Calculated properties

r2SCAN gives Ga5Ni2Y4 (No. 10) a 450 nm reflectance of 49 %, a 550 nm reflectance of 54 %, a 633 nm reflectance of 60 % and a 650 nm reflectance of 61 %.
r2SCAN gives Cu3Ca2Ge (No. 194) an absorption cross section per unit volume of a small sphere in water from 400 to 700 nm of 19 μm²/μm³ and an absorption cross section per unit volume of a small sphere in water from 700 to 1350 nm of 5.5 μm²/μm³.
PBEsol gives Pd2PtCu (P4/mmm) (on the lattice of Pd2PtAu) a DOS within ~0.2 eV of E_F of 1.631 states/eV per atom and a Fermi velocity averaged over the Fermi surface of 2.425 10⁵ m/s.
r2SCAN predicts that a-Fe0.6Ni0.21Zr0.19 (remark: a learned potential made the glass; this method failed its lab check) has a phononic thermal conductivity k_ph at 300 K of 0.80 W m⁻¹ K⁻¹.
r2SCAN+rVV10 shifted to the HSE06 gap gives In3TmSm2Se6 (No. 12) a long-wavelength index of refraction of 2.93, a high-frequency relative permittivity of 8.59, a refractive index at 589 nm of 3.43, a long-wavelength birefringence of 0.161, an optical anisotropy Δn (589 nm) of 0.389 and a threshold energy for direct absorption of 1 per micrometer of 2.08 eV.
r2SCAN gives SnIn3 (No. 71) a calculated fundamental gap including spin–orbit effects of 0.00 eV. Measurements on SnIn3 (I4/mmm) find a band gap of 0 eV (a metal, no gap).
r2SCAN gives Ru2NaCsO8 (No. 12) a spacing between the uppermost valence band and the next one of like spin of 0.00 eV.
r2SCAN gives B2 CoHf a density of states at the Fermi level with spin-orbit coupling of 0.37 per eV per atom and a cohesive energy per atom with spin-orbit coupling (SOC) of 5.75 eV atom⁻¹.
r2SCAN predicts that He at an interstitial site in Sc6C4O (No. 12) has a total magnetic moment of the cell with one extra He atom relative to the pristine cell of 0.00 Bohr magnetons.
r2SCAN gives Sn2Rh2Ca (No. 129) an average Bader charge of Ca of 1.46 e, an average Bader charge of Rh of -1.00 e and an average Bader charge of Sn of 0.27 e.
PET-OMAD-S (machine-learned potential) gives SnAu2BaS2Se2 (No. 5) a frequency of the lowest Γ-point optical mode (negative values denote imaginary frequencies) of 36.62 cm⁻¹.
HSE06 predicts that ordered Ba0.5Sr0.5F2 (No. 166) has a calculated band gap E_g of 8.70 eV.